Calculated properties

| crystal | symmetry | functional | remark | magnetic moment [μB per atom] |
|---|---|---|---|---|
| TcSBr | I4̄m2 | r2SCAN+rVV10 | - | 0.00 |
| Ba2GaAlH9F | R3 | DFT (r2SCAN) | - | 0.00 |
| Ca4BiBr5 | Cmmm | r2SCAN+rVV10 | - | 0.00 |
| YWC₂ | Pnma | DFT (r2SCAN) | - | 0.00 |
| K₂Sn₂O₃ | I2₁3 | r2SCAN+rVV10 | - | 0.00 |
| PrPdSb | P6₃mc | DFT (r2SCAN) | 4f moments left out | 0.00 |
| antifluorite disodium sulfide | - | DFT (r2SCAN) | - | 0.00 |
| NaGaTe₂ | I4̄2d | r2SCAN+rVV10 | - | 0.00 |
| SrAuGe | Imm2 | DFT-PBE | - | 0.00 |
| PuCr₂B₆ | Immm | DFT (r2SCAN) | - | 0.00 |
| Cs3CuO2 | P42/mnm | DFT (r2SCAN) | - | 0.00 |
| Mo₁₂Al₃Si | Pmmm | DFT (r2SCAN) | - | 0.00 |